Simulation summary

Q: What does PBEsol give for Mo4GaS8 in F-43m, #216?
A: The total magnetic moment is 0.99 μB per formula unit.

Q: What does r2SCAN give for Mn4Cr2GeSiC2 in I-42m, #121?
A: The total spin moment per formula unit is 0.00 μB.

Task: estimate the r²SCAN+U result for Ni2Li3F7 in Cmc21, #36.
Answer: total magnetization 0.00 μB per formula unit

Task: estimate the HSE06 result for GeSi15 in P1.
Answer: magnetic moment per formula unit 0.00 μB

Q: What does r2SCAN give for CaSnO3 in R-3?
A: The total spin moment per formula unit is 0.00 μB.

Q: What does r²SCAN+U give for MnLa2LiO6 in P21/c, #14?
A: The magnetic moment per formula unit is 2.0 μB.

Q: What does r2SCAN give for Ga2Ce in P6/mmm, #191?
A: The net magnetic moment is 1.05 μB per formula unit.

Q: What does r2SCAN give for Co7Mo6 mu phase (remark: the magnetic order is undecided)?
A: The total magnetization is 11.60 μB per formula unit.

Q: What does HSEsol give for Cs2GeI2Br4 in P4/mmm, #123?
A: The magnetic moment is 0.00 μB/formula unit.

Task: estimate the r2SCAN result for Pt5Ni4 in I4/mmm, #139.
Answer: net moment per formula unit 5.52 μB

Task: estimate the r2SCAN result for Zn3Ba2F10 in C2/m, #12.
Answer: total spin moment 0.00 μB per formula unit

Q: What does PBEsol give for Ni2Fe5 in C2/m, #12?
A: The total magnetic moment is 13.01 μB per formula unit.

Task: estimate the PBEsol result for CdMg2O3 in P-3m1, #164.
Answer: total magnetic moment per formula unit 0.00 μB

Q: What does r²SCAN+rVV10 give for SnLiKTe2 in Pnma, #62?
A: The magnetic moment is 0.00 μB/formula unit.

Q: What does r2SCAN give for AgRh6Co in P4/mmm, #123 (remark: not the ground state)?
A: The magnetic moment per formula unit is 0.58 μB.

Task: estimate the r2SCAN result for GdLuO3 in Cm (remark: the magnetic order is undecided).
Answer: total spin moment per formula unit 2.33 μB

Task: estimate the r2SCAN result for Ga6HgGeAs8 in F-43m, #216.
Answer: total spin moment per formula unit 0.00 μB

Q: What does PBE give for AcIr2 in Fd-3m?
A: The magnetic moment per formula unit is 0.00 μB.

Q: What does r2SCAN give for TaOs2Si in Fm-3m, #225?
A: The total magnetic moment is 0.00 μB/formula unit.

Q: What does r²SCAN-L give for Pt2B in P63/mmc, #194?
A: The magnetic moment is 0.00 μB/formula unit.

Q: What does r²SCAN+rVV10 give for HgRa2Br6 in Fm-3m, #225?
A: The net moment per formula unit is 0.00 μB.

Task: estimate the HSE06 result for GaZn3LuO6 in R3m, #160.
Answer: net magnetic moment 0.00 μB per formula unit

Q: What does HSE06+D3 give for BiLuO4 in I41/a, #88?
A: The total magnetic moment per formula unit is 0.00 μB.

Task: estimate the r2SCAN result for Fe4LaRbAs4 in P4/mmm, #123.
Answer: net magnetic moment 0.00 μB/formula unit

Task: estimate the rev-vdW-DF2 result for Th2HfZr3Se6S6 in P1.
Answer: magnetic moment 0.00 μB per formula unit

Task: estimate the r²SCAN+rVV10 result for GaSrAsO in P63mc, #186.
Answer: net magnetic moment 0.00 μB per formula unit

Q: What does r²SCAN+U give for CuNiO2 in C2/m?
A: The total magnetization is 0.00 μB per formula unit.

Q: What does vdW-DF-C09 give for RhCs2Cl4IBr in I4mm, #107 (remark: another spin order may be lower)?
A: The magnetic moment is 0.96 μB per formula unit.

Task: estimate the HSE06+D3 result for ScHIBr in Cmc21, #36.
Answer: total magnetization 0.00 μB per formula unit

Q: What does r²SCAN+rVV10 give for nitratine (NaNO3) in R-3c?
A: The net magnetic moment is 0.00 μB per formula unit.

Task: estimate the HSE06 result for NbAu2RbTe4 in P2, #3.
Answer: magnetic moment 0.00 μB per formula unit

Q: What does PBE give for BeOsB3 in R3m, #160?
A: The net moment is 0.00 μB/formula unit.